Computed values

With r²SCAN+rVV10, we obtain for P4/mmm NbIr(101) on P63/mmc Hf3Al3C5(0001) a work of separation of 3.85 J/m^2, a shortest interfacial contact distance of 2.41 Å and a ΔΦ (NbIr relative to Hf3Al3C5) of 1.16 eV.
With r²SCAN+rVV10, we obtain for I4/mmm NbGa3(001) deposited on Fm-3m Ir2P(100) a work of separation of 5.87 J/m^2, a shortest interfacial contact distance of 2.67 Å and a ΔΦ (NbGa3 relative to Ir2P) of -0.765 eV.
Calculations on P6/mmm LaCu2(0001) deposited on Ama2 Sr2GeSe4(100) with r²SCAN+rVV10 (remark: this method failed a lab check: work of separation) yield a work of separation of 1.81 J/m^2.
With r²SCAN+rVV10, we obtain for the Rh(111)/X1 oxyorthosilicate-type La2SiO5(100) interface (remark: this method failed a lab check: a work of adhesion's change between two substrates) a work of separation of 1.18 J/m^2, a work of adhesion (limited to the metal's work of cohesion) of 1.18 J/m^2 and a Young's contact angle of 124 degrees.
With r²SCAN+rVV10, we obtain for I-42m Cu2ZnGeS4(110) deposited on C2/m As2Te3(001) a work of separation of 0.35 J/m^2, a shortest interfacial contact distance of 2.33 Å and an interfacial dipole shift of 0.52 eV.
Calculations on Fm-3m Rh(110) deposited on Pnnm InS(010), coincidence cell 4 with r²SCAN+rVV10 (remark: this method failed a lab check: work of separation) yield a work of separation of 2.79 J/m^2.
With r²SCAN+rVV10, we obtain for P-4m2 Ga2AsP(100) [zincblende (110)] deposited on P42/mnm MnF2(110) a work of separation of 0.418 J/m^2, a shortest interfacial contact distance of 1.79 Å and an interfacial dipole shift of -0.0659 eV.
With r²SCAN+rVV10, we obtain for Pnma MoO3(100) on P42/ncm AuI(001) a work of separation of 0.216 J/m^2, a shortest interfacial contact distance of 3.07 Å and an interfacial dipole shift of 1.83 eV.